AlGaInSb3 (P3m1) | DFT (PBE) | unit-cell volume 386.6 Å³ | number of formula units Z 2
aluminum arsenide | GFN1-xTB (tight binding) | unit cell volume 173.6 Å³ | number of atoms in the cell 8